At the r²SCAN with HSE06's shift level, amorphous Si-doped Ta2O5 (18 cation % Si) (remark: a learned potential made the glass) shows a calculated Tauc gap of 4.825 eV and a n(633 nm) of 1.972. At the r²SCAN with HSE06 band edges level, a film of gold on a-ZrO2 (remark: a learned potential made the glass; doubtful) shows a hole Schottky barrier of 3.007 eV. According to r2SCAN meta-GGA, LiMgAuSn (F-43m) has an average Bader volume of Li of 3.7 Å³, an average Bader volume of Mg of 6.8 Å³, an average Bader volume of Au of 33.1 Å³ and an average Bader volume of Sn of 29.1 Å³. At the HSE06 hybrid DFT level, orthorhombic NiCO3 (Pna21) shows a calculated energy gap of 4.97 eV.